Simulation summary

crystal, symmetry, method, remark, result
orthorhombic Ba₂In₂O₅, -, r²SCAN, -, cell volume (Z = 4) 613.1 Å³; volume per atom 17.03 Å³
TiAgCu₂, No. 225, GGA-PBEsol, -, volume of the conventional unit cell (Z = 4) 219.6 Å³; volume per atom 13.73 Å³
ScWO4, P-1, r²SCANh, -, unit cell volume 136.8 Å³; number of formula units Z 2
Fe2CuAl2Ga, I4/mmm, GGA-PBEsol, -, cell volume V (24 atoms) 289.7 Å³
WNi₆Zn, No. 123, PET-OMat-S (machine-learned potential), -, volume of the unit cell (Z = 1) 92.87 Å³
LuAg₂ScO₄, No. 164, r²SCAN, -, unit cell volume 117.5 Å³; number of atoms in the cell 8
alpha-WO₃, No. 129, DFT-LDA, -, unit cell volume (Z = 2) 108.9 Å³
CuAsTe, No. 62, r²SCAN+rVV10, -, volume of the unit cell 291.8 Å³; number of formula units Z 4
Ac4Re6O19, I23, r²SCAN, -, cell volume 775.5 Å³; number of formula units Z 2
ordered Rb₀.₅Li₀.₅PbCl₃, No. 123, MACE-MPA-0 (machine-learned potential), -, volume of the unit cell 366.3 Å³; number of atoms in the cell 10; volume per atom 36.63 Å³
ordered CuGa₀.₅Al₀.₅SSe, No. 5, HSE, -, cell volume V 325.8 Å³; number of atoms in the cell 16
PbCd₂Se₃, No. 156, PET-OMAD-S (machine-learned potential), -, unit cell volume 374.9 Å³; number of formula units Z 2
ordered Sr₀.₈Ba₀.₂S, No. 87, PET-MAD-S 1.6 (machine-learned potential), -, unit cell volume 575.5 Å³; number of atoms in the cell 20
Cd₂SbI, No. 115, r²SCAN+rVV10, -, volume of the conventional unit cell (Z = 1) 147.4 Å³
LaPd₄Sn₆, No. 121, r²SCAN, -, conventional cell volume 499.8 Å³; number of atoms in the cell 22
WCuIrRh, I-4m2, GGA-PBEsol, -, cell volume V 109.1 Å³; number of atoms in the cell 8
CaAu₂Si₂, No. 139, r²SCAN, -, unit cell volume 188.7 Å³; number of formula units Z 2
ZrSn₃S₈, No. 12, r²SCAN+D3(BJ), -, unit-cell volume 552.8 Å³; number of formula units Z 2
Heusler Fe₂VSn, -, BLYP, -, cell volume 228.2 Å³; number of formula units Z 4; volume per atom 14.26 Å³
chalcopyrite AgInSe₂, No. 122, HISS, -, unit cell volume (16 atoms) 445.7 Å³
Hf₃Zr₄Sn, No. 25, MACE-MPA-0 (machine-learned potential), -, unit cell volume 181.5 Å³; number of atoms in the cell 8; volume per atom 22.68 Å³
TaNbC, P3m1, revPBE, -, cell volume 42.57 Å³; number of atoms in the cell 3
KNa₂GaH₆, No. 225, r²SCAN, -, unit cell volume (40 atoms) 568.6 Å³
Mo₂O₅Cl₂, No. 2, r²SCAN+D4, -, unit-cell volume 155.1 Å³; number of formula units Z 1
RhF₃, No. 167, vdW-DF, -, "unit cell volume (hexagonal axes, 24 atoms) 298.4 Å³"
Cs₂VF₂Br₄, No. 139, MACE-MPA-0+D3(BJ) (machine-learned potential), doubtful: it relaxed to a cell whose proportions differ from the given one's by over 8%, unit cell volume 582.7 Å³; number of formula units Z 2
CuGe₂SbTe₄, No. 160, r²SCAN, -, cell volume (hexagonal axes) 663.4 Å³; number of formula units Z 3
Tl5Br6, C2/m, r²SCAN+rVV10, -, conventional cell volume (Z = 2) 792.0 Å³
AgZn2GaTe4, I-4, r²SCAN+rVV10, -, unit-cell volume 465.8 Å³; number of atoms in the cell 16
PdAuIn, Imma, GGA-PBEsol, -, unit cell volume 243.9 Å³; number of atoms in the cell 12
Gd2B, R-3m, HSE, -, "volume of the unit cell (hexagonal axes, 9 atoms) 232.4 Å³"
CuMn₂NbO₆, No. 146, GGA-PBEsol, -, unit-cell volume (hexagonal axes) 312.3 Å³; number of atoms in the cell 30